Simulation summary

perovskite GaLuO₃ by r2SCAN → energy relative to the C2/m phase -130.5 meV atom⁻¹
SiO2 (I41/amd) by MACE-MPA-0 (machine-learned potential) → energy relative to the C2/m phase 31.16 meV atom⁻¹